Calculated properties

* TiMoCu2 in Pmn21, orthorhombic: GGA-PBE conventional cell volume 112.2 Å³, number of formula units Z 2
* boron nitride (BN) in P-6m2, hexagonal: GGA-PBEsol conventional cell volume 11.59 Å³, number of atoms in the cell 2, volume per atom 5.796 Å³
* WMoS3O in P1, triclinic: CHGNet 0.3.0 (machine-learned potential) conventional cell volume 207.5 Å³, number of atoms in the cell 12
* Co2NiAl3 in P3m1, trigonal: PET-OMat-S (machine-learned potential) conventional cell volume (6 atoms) 76.38 Å³, volume per atom 12.73 Å³
* Ag2CaH2Cl2 in P4/mmm, tetragonal: r²SCAN+rVV10 conventional cell volume 144.4 Å³, number of formula units Z 1
* InSb2S4F in C2/m, monoclinic: rev-vdW-DF2 conventional cell volume (32 atoms) 725.3 Å³
* KTlCdHfS4 in I222, orthorhombic: HSE conventional cell volume (Z = 2) 419.5 Å³
* LaAuO3 in Pm-3m, cubic: GGA-PBEsol conventional cell volume 69.06 Å³, number of atoms in the cell 5, volume per atom 13.81 Å³
* HfCoNiSi2 in I-4m2: PET-OMat-S (machine-learned potential) conventional cell volume 134.4 Å³, number of formula units Z 2
* HfZrMo4O16 in C2/m, monoclinic: r²SCAN+D3(BJ) conventional cell volume (44 atoms) 635.8 Å³
* Lu3ZrSe4 in Pm-3m: PET-OMAD-S (machine-learned potential) conventional cell volume 169.7 Å³, number of formula units Z 1, volume per atom 21.21 Å³
* LaY3Al4O12 in Im-3m: MACE-MPA-0+D3(BJ) (machine-learned potential) conventional cell volume (40 atoms) 409.6 Å³
* CdI2-type zirconium ditelluride: rVV10 conventional cell volume 93.99 Å³, number of formula units Z 1, volume per atom 31.33 Å³
* Hf2SiO in P63/mmc, hexagonal: BEEF-vdW conventional cell volume 118.0 Å³, number of atoms in the cell 8
* In2BiS in R-3m, rhombohedral: rMS-RPBEl conventional cell volume (hexagonal axes, 12 atoms) 321.2 Å³
* Ag2TeBr6 in R-3, rhombohedral: HSE06+D3 conventional cell volume (hexagonal axes) 819.8 Å³, number of formula units Z 3
* HfSi3C3Sn in Cm, monoclinic: GGA-PBE conventional cell volume (16 atoms) 231.6 Å³, volume per atom 14.48 Å³
* Ho2In in P63/mmc, hexagonal: r²SCAN conventional cell volume 164.5 Å³, number of atoms in the cell 6
* cubic silver(I) oxide: PBE+D3(BJ) conventional cell volume (6 atoms) 108.6 Å³
* Rb4AgPu3O12 in Im-3m, cubic: r²SCAN conventional cell volume (Z = 2) 644.4 Å³
* La2MoO6 in I-42m: r²SCAN conventional cell volume (Z = 2) 298.1 Å³
* KPt2AlO6 in P-31m, trigonal: r²SCAN+rVV10 conventional cell volume (10 atoms) 150.1 Å³
* Ba2AuBi in Fm-3m: r²SCAN conventional cell volume (16 atoms) 582.6 Å³, volume per atom 36.41 Å³
* LiNd5S8 in I-4, tetragonal: HSE conventional cell volume 620.8 Å³, number of atoms in the cell 28, volume per atom 22.17 Å³
* AgHgSI in Pmma, orthorhombic: GGA-PBEsol (remark: doubtful: it relaxed to a cell whose proportions differ from the given one's by over 8%) conventional cell volume 450.4 Å³, number of atoms in the cell 16
* SnSi3Ge4 in Pm, monoclinic: MACE-MPA-0 (machine-learned potential) conventional cell volume 187.3 Å³, number of formula units Z 1
* C4H2KN3O in P21/c, monoclinic: r²SCAN+rVV10 conventional cell volume 581.2 Å³, number of formula units Z 4, volume per atom 13.21 Å³
* Co2AuCu in P4/mmm, tetragonal: r²SCAN conventional cell volume (Z = 1) 51.67 Å³
* NbCrGe in P-62m, hexagonal: r²SCAN+rVV10 conventional cell volume 138.3 Å³, number of formula units Z 3
* MgCo6P4 in P-6m2, hexagonal: r²SCAN conventional cell volume 122.8 Å³, number of atoms in the cell 11
* CuPt-ordered InGaP2 in R3m, rhombohedral: HSE06+D3 conventional cell volume (hexagonal axes) 266.2 Å³, number of formula units Z 3
* SnGeS4 in Cmmm, orthorhombic: DFT-LDA conventional cell volume 250.3 Å³, number of formula units Z 2, volume per atom 20.86 Å³